First-principles data

| Compound | Symmetry | Method | Result |
|---|---|---|---|
| LiNiSi<sub>2</sub> | Cmcm, No. 63 | r²SCAN | cell volume 204.3 Å³; number of formula units Z 4 |
| Y<sub>2</sub>PdAl | Fm-3m, No. 225 | PBEsol | cell volume 353.9 Å³; number of atoms in the cell 16 |
| KCaBrI2 | P21/m | r²SCAN | cell volume (Z = 2) 418.9 Å³ |
| AuAlBr<sub>4</sub> | R-3m, No. 166 | rVV10 | cell volume (hexagonal axes) 476.2 Å³; number of atoms in the cell 18 |
| ordered ZnGa<sub>0.8</sub>Al<sub>0.2</sub> | Pmmn, No. 59 | r²SCAN | cell volume 331.6 Å³; number of atoms in the cell 20 |
| Ca2WO5 | C2 | PBEsol | cell volume 236.9 Å³; number of atoms in the cell 16 |
| MgZnMo2O8 | P2 | PBE | cell volume 135.4 Å³; number of atoms in the cell 12 |
| BaPtSn<sub>3</sub> | I4mm, No. 107 | OFR2 | cell volume (10 atoms) 264.9 Å³; volume per atom 26.49 Å³ |